| Formula | Space group | Method | Total magnetic moment per formula unit [μB] |
|---|---|---|---|
| NiNb3S6 | P6322 | PBE | 0.00 |
| CaZnUO5 | C2/m | r²SCAN | 0.00 |